We ran PBE on TiW7 (Pm-3, cubic) and found that its volume of the unit cell is 131.1 Å³, its number of formula units Z is 1 and its volume per atom is 16.38 Å³. We ran PET-OMat-S (machine-learned potential) on CuPdCa2P2 (Amm2, orthorhombic) and found that its unit cell volume (12 atoms) is 234.1 Å³. We ran MACE-MPA-0 (machine-learned potential) on Al2Ga2NAsP2 (Cm, monoclinic) and found that its unit cell volume (32 atoms) is 588.2 Å³. When Be2Zn3CdSe4Te2 (P1) is calculated with PBEsol, the unit cell volume (12 atoms) is 275.4 Å³ and the volume per atom is 22.95 Å³. We ran PBEsol on CaTlCsBrI3 (Imm2, orthorhombic) and found that its volume of the unit cell (Z = 2) is 606.0 Å³ and its volume per atom is 43.29 Å³. We ran PET-OMat-S (machine-learned potential) on Rh2MgSi (Fm-3m, cubic) and found that its unit cell volume (Z = 4) is 216.3 Å³. We ran r2SCAN on ThMn2B2 (Fddd) and found that its unit-cell volume is 562.0 Å³, its number of atoms in the cell is 40 and its volume per atom is 14.05 Å³. We ran r2SCAN on Ga9Ni2Y3 (Immm, orthorhombic) and found that its volume of the conventional unit cell is 486.4 Å³, its number of atoms in the cell is 28 and its volume per atom is 17.37 Å³. We ran SCAN+rVV10 on AuPtSr2N (P4/mmm, tetragonal) and found that its cell volume V is 109.2 Å³ and its number of formula units Z is 1. When Ga5CuSe8 (F-43m, cubic) is calculated with PBEsol, the volume of the unit cell (Z = 4) is 1195 Å³. When LaBSe3 (Pna2_1, orthorhombic) is calculated with r2SCAN+rVV10, the conventional cell volume is 476.8 Å³ and the number of atoms in the cell is 20. When TlThTe2Br (P2_1/m, monoclinic) is calculated with r2SCAN, the volume of the unit cell is 403.9 Å³ and the number of atoms in the cell is 10. When Pb2SnS3 (I4/mmm) is calculated with PBEsol, the unit-cell volume (12 atoms) is 300.6 Å³. When cubic Laves phase lanthanum dialuminide (Fd-3m, cubic) is calculated with MACE-MPA-0 (machine-learned potential), the unit cell volume is 538.8 Å³ and the number of formula units Z is 8. When Au4Ag3Pd2 (C2/m, monoclinic) is calculated with r2SCAN, the unit cell volume (18 atoms) is 302.0 Å³. When Ru2Al2Cu (P4/m, tetragonal) is calculated with r2SCAN, the volume of the unit cell (Z = 2) is 131.6 Å³ and the volume per atom is 13.16 Å³. When VMoO5 (P4/n) is calculated with optB88-vdW, the unit cell volume (Z = 2) is 188.7 Å³. When Ga2KCsH8 (R-3, rhombohedral) is calculated with r2SCAN, the unit cell volume (hexagonal axes) is 662.0 Å³, the number of formula units Z is 3 and the volume per atom is 18.39 Å³. When Ca2AsBr (I41/amd) is calculated with r2SCAN, the unit cell volume is 446.7 Å³ and the number of formula units Z is 4. We ran PBEsol on BiSbTe3 (P2_1/m, monoclinic) and found that its conventional cell volume is 346.2 Å³ and its number of formula units Z is 2. We ran r2SCAN on RuBi2O6 (C2/c, monoclinic) and found that its cell volume (Z = 8) is 943.2 Å³ and its volume per atom is 13.10 Å³. When NbSr2TlO6 (P2_1/c, monoclinic) is calculated with PBEsol, the unit cell volume is 276.6 Å³ and the number of atoms in the cell is 20. We ran PBEsol on In2Al3P5 (I-4m2) and found that its unit cell volume is 445.7 Å³ and its number of atoms in the cell is 20. We ran PBE on LaNbO4 (Cmmm) and found that its unit-cell volume is 179.6 Å³, its number of formula units Z is 2 and its volume per atom is 14.97 Å³.